crystal; space group; method; result; experiment
NiGa3; P4/mmm, No. 123; r²SCAN; "density ρ 7.52 g/cm³; cohesive energy per atom 3.37 eV atom⁻¹; density of states at the Fermi level 0.43 per eV per atom"; -
SrMg8Pt; P4/m; r²SCAN; "density ρ 3.38 g/cm³; energy above the lowest-energy combination of other phases 150 meV/atom; cohesive energy per atom 2.26 eV atom⁻¹; density of states at the Fermi level 0.46 per eV per atom"; -
NaScTe2; R-3m, No. 166; r²SCAN+rVV10; "density ρ 4.72 g/cm³; energy above the lowest-energy combination of other phases -95 meV/atom; cohesive energy per atom 4.00 eV atom⁻¹"; -
RhTeI; P63mc; vdW-DF-cx; density ρ 7.38 g/cm³; -
Ga5As3Te3; P1, No. 1; GGA-PBE; "density ρ 5.26 g/cm³; energy above the lowest-energy combination of other phases 20 meV/atom; cohesive energy per atom 2.98 eV atom⁻¹"; -
ScNiPb; Pnma; r²SCAN; "density ρ 9.13 g/cm³; cohesive energy per atom 4.23 eV atom⁻¹; density of states at the Fermi level 0.43 per eV per atom"; -
scheelite LiLuF4; -; r²SCAN+rVV10; "density ρ 6.33 g/cm³; energy above the lowest-energy combination of other phases -11 meV/atom; cohesive energy per atom 5.67 eV atom⁻¹"; density = 6.186 g/cm³ (scheelite, 300 K)
Ca6Cu2Sn7; C2/m, No. 12; r²SCAN; "density ρ 4.98 g/cm³; energy above the lowest-energy combination of other phases -5 meV/atom; cohesive energy per atom 3.49 eV atom⁻¹; density of states at the Fermi level 0.27 per eV per atom"; -
K2WCl6; Fm-3m, No. 225; GGA-PBE; "density ρ 3.10 g/cm³; energy above the lowest-energy combination of other phases -10 meV/atom; cohesive energy per atom 3.48 eV atom⁻¹; density of states at the Fermi level 0.75 per eV per atom"; -
CeCo2Al6; P4/mmm, No. 123; r²SCAN; "density ρ 4.77 g/cm³; cohesive energy per atom 4.32 eV atom⁻¹; density of states at the Fermi level 0.27 per eV per atom"; -
BiTeCl; P6_3mc, No. 186; r²SCAN+rVV10; "density ρ 6.23 g/cm³; energy above the lowest-energy combination of other phases -27 meV/atom; cohesive energy per atom 2.84 eV atom⁻¹"; -
LuPtP; P-6m2, No. 187; r²SCAN; "density ρ 12.22 g/cm³; energy above the lowest-energy combination of other phases -23 meV/atom; cohesive energy per atom 5.88 eV atom⁻¹; density of states at the Fermi level 0.32 per eV per atom"; -
Mg2ZnGa2; Fdd2; GGA-PBEsol; "density ρ 4.61 g/cm³; density of states at the Fermi level 0.37 per eV per atom"; -
BeScBr; P-3m1; r²SCAN+rVV10; "density ρ 3.72 g/cm³; cohesive energy per atom 4.15 eV atom⁻¹; density of states at the Fermi level 0.568 per eV per atom"; -
BeSe; P6_3/mmc, No. 194; r²SCAN; "density ρ 4.92 g/cm³; energy above the lowest-energy combination of other phases 565 meV/atom; cohesive energy per atom 3.54 eV atom⁻¹"; "BeSe (F-43m): cohesive energy = 725 kJ/mol (heats of formation); BeSe (sphalerite, F-43m): density = 4.315 g/cm³"
CaLuNi8B2; P6/mmm, No. 191; r²SCAN; "density ρ 8.18 g/cm³; energy above the lowest-energy combination of other phases 1 meV/atom; cohesive energy per atom 5.05 eV atom⁻¹; density of states at the Fermi level 0.36 per eV per atom"; -